Calculations on the orthorhombic Sb2Se3(100)/cation-ordered rock-salt Li3NbO4(110) heterointerface with r2SCAN+rVV10 with HSE06 band edges yield a VBO (Sb2Se3 − Li3NbO4) of 2.31 eV and a CBO (Sb2Se3 − Li3NbO4) of -1.83 eV.
With r2SCAN, we obtain for Sc3IrIn3Sn2 (P-62m, #189) a 3d-projected local density of states at the Fermi level per eV per scandium atom of 0.63, a 5d-projected local density of states at the Fermi level per eV per iridium atom of 0.14, a 5s-projected local density of states at the Fermi level per eV per indium atom of 0.018, a 5p-projected local density of states at the Fermi level per eV per indium atom of 0.11, a 5s-projected local density of states at the Fermi level per eV per tin atom of 0.010 and a 5p-projected local density of states at the Fermi level per eV per tin atom of 0.077.
Calculations on MgAg4Bi (F-43m, #216) with r2SCAN yield an elastic shear modulus of 21.9 GPa, a Young modulus of 60.0 GPa, a Poisson's ratio of 0.37, a ρ of 9.00 g/cm3, an incompressibility K of 78.3 GPa and a universal elastic anisotropy index of 0.17.
Calculations on NaO3At (R3c, #161) with PBEsol yield a conduction-band effective mass of 0.24 m_0.